DFT results

Crystal	Symmetry	Theory	r2SCAN+U frequency of the lowest zone-center optical mode (imaginary reported as negative) [cm^-1]	Highest zone-centre mode frequency from r²SCAN+U, neglecting LO–TO splitting [cm^-1]	min ω_ph(q) over cell-doubling q (r2SCAN+U, < 0 if imaginary) [cm^-1]	Wavenumber of the largest imaginary mode at the r²SCAN+U level (written as negative, 0 if absent) [cm^-1]	Highest lattice vibrational frequency from r2SCAN with a Hubbard U correction [cm^-1]
PaVF6	Fm-3m	harmonic phonons (r2SCAN+U, with PBE+U's Born charges)	-19	586	-18	-19	590